First-principles data

When K3O(NO2) (space group I4cm) is calculated with r2SCAN, the distance between the nearest nitrogen and oxygen atoms is 1.27 angstrom and the distance between the nearest potassium and oxygen atoms is 2.55 angstrom.
We ran PBEsol on a (101) slab of Ti2Si (space group I4/mcm) and found that its surface energy γ is 2.4 J/m2.
When BiCuO2F (space group P4mm) is calculated with r2SCAN, the rigidity modulus is 30 GPa and the elastic modulus is 81 GPa.
We ran r2SCAN on LiZn2Ta2F15 (space group P3c1) and found that its magnetization M is 0.0 μB per atom.